We ran HSE on Zr2(PO4)3 [Pbcn] and found that its calculated gap of one spin is 6.62 eV.
We ran HSE on NiPS [P213] and found that its calculated gap of one spin is 2.42 eV.
We ran HSE on Ag3TiF8 [C222] and found that its calculated gap of one spin is 4.01 eV.
When Ca8Mn3N8 [C2/m] is calculated with HSE, the calculated gap of one spin is 1.68 eV.
When MnN2Se2 [C2/m] is calculated with HSE, the calculated gap of one spin is 1.68 eV.
When Ba3InZr2O9 [P-3m1] is calculated with HSE, the calculated gap of one spin is 5.98 eV.
When RbSrOs2O8 [C2/m] is calculated with HSE, the calculated gap of one spin is 1.88 eV.
When Ni2MnFe3(PO4)6 [R3] is calculated with HSE, the calculated gap of one spin is 3.54 eV.
We ran HSE on Li2AgMnCl6 [P1] and found that its calculated gap of one spin is 5.44 eV.
When BaPrMn2O6 [P4/mmm] is calculated with HSE (remark: 4f levels left out), the calculated gap of one spin is 3.88 eV.